Calculations on tetragonal Ga$_{4}$GeO$_{4}$ (space group #82) with SevenNet-l3i5 (machine-learned potential) yield a bulk modulus of 66 GPa.
With r2SCAN, we obtain for SnGePb10 (space group P3m1) a bulk modulus of 32 GPa.
Calculations on trigonal Zr$_{2}$PdZn$_{6}$ (space group #164) with r2SCAN yield a bulk modulus of 118 GPa.
With r2SCAN, we obtain for monoclinic Ta$_{3}$Nb$_{4}$W$_{4}$ (space group #12) a bulk modulus of 229 GPa.